First-principles data

Calculations on MnRh4CuAl2 (P4/mmm) with r²SCAN yield a log moment slope with log volume of 0.54 and a hydrostatic bulk modulus of 204 GPa. Calculations on trigonal Ti$_3$TeSe$_6$ (P-3m1) with r2SCAN+rVV10 yield a mean Bader charge (Ti) of 1.69 e, a mean Bader charge (Te) of 0.00 e and a mean Bader charge (Se) of -0.85 e. Calculations on the (10-14) surface of O3-NaCrO2 (R-3m) (ending in O over NaCr) with r2SCAN+U yield a surface energy of 1.1 J/m². Calculations on Ba3CrO6 (Cmc21) with r2SCAN+U yield a volume of 20 Å³ per atom. Calculations on cubic AuSr$_3$N (Pm-3m) with r2SCAN+rVV10 yield a reflectance (450 nm) of 21 %, a reflectance (550 nm) of 18 %, a reflectance (633 nm) of 22 % and a reflectance (650 nm) of 21 %. Calculations on Ba3Sb2 (P-3m1) with r2SCAN+rVV10 yield a volume of 44 Å³ per atom. Calculations on rhombohedral Bi$_2$Ge$_3$Te$_6$ (R-3m) with r2SCAN+rVV10 yield a calculated layer band gap of 0.84 eV and a calculated layer band gap with spin-orbit coupling of 0.27 eV. With HISS+SOC, we obtain for cubic CuPd$_2$In (Fm-3m) a density of states within about 0.2 eV of the Fermi level of 0.304 states/eV per atom and a mean Fermi velocity of 10.61 10⁵ m/s. With r²SCAN, we obtain for orthorhombic Al$_2$AuY (Cmcm) a root-mean-square Fermi velocity of 6.26 10⁵ m/s, a plasma frequency along a of 3.50 eV, a plasma frequency along b of 3.83 eV and a plasma frequency along c of 3.65 eV. Calculations on the orthorhombic Sn$_3$Pd(001) surface (Cmce) (outermost layer 2 Pd, subsurface 3 Sn and, on the other side, outermost layer 3 Sn, subsurface 3 Sn) with r²SCAN yield a mean surface energy of 0.73 J/m² and a mean tensile surface stress averaged over directions of 0.6 N/m. With HSE06, we obtain for monoclinic PuCeTl$_2$Se$_4$ (P2/m) a calculated band gap of 1.9 eV. Calculations on monoclinic Pd$_4$TiZrHfAs$_4$ (Pm) with r²SCAN yield an energy of formation of -0.8 eV per atom. Calculations on half-Heusler ZrNiSn (F-43m) with r2SCANh yield an energy of formation of -0.8 eV per atom. With r2SCAN + SOC, we obtain for tetragonal ZnCuAgGeTe$_4$ (I-4) (remark: The undoped crystal's own electrons and holes change the coefficient by 10 μV/K or more up to 10²⁰ per cm³ at 300 K, up to 10²⁰ at 600 K and up to 10²⁰ at 900 K, and the second set's often at heavier doping and lower temperature too. Those values, of which some even have their sign reversed, hang on the overlap, and on giving electrons and holes the same relaxation time. r2SCAN can close a real gap. HSE06 gives these bands a gap of 0.19 eV) a undoped conductivity over relaxation time (300 K) of 9.5 ×10¹⁸ per Ω m s, a undoped conductivity over relaxation time (600 K) of 12 ×10¹⁸ per Ω m s and a undoped conductivity over relaxation time (900 K) of 15 ×10¹⁸ per Ω m s. Calculations on monoclinic IrPt$_2$O$_6$ (C2/m) (at 600 K) with r2SCAN+rVV10 yield a lattice thermal conductivity of 46 W/(m K), an isotopically pure lattice thermal conductivity of 46 W/(m K), a lattice thermal conductivity in 100 nm grains of 28 W/(m K), a lattice thermal diffusivity of 14 mm²/s, an isochoric heat capacity of 3.22 MJ/(m³ K) and a heat capacity weighted anharmonic linewidth percent of frequency of 0.67. Calculations on rhombohedral AgKC$_2$N$_2$ (R-3m) with HSE06 yield an energy of formation of 0.0 eV per atom. When AgKC2N2 (P-31c) is measured, the formation enthalpy is -16 kJ/mol, or -0.0276 eV/atom.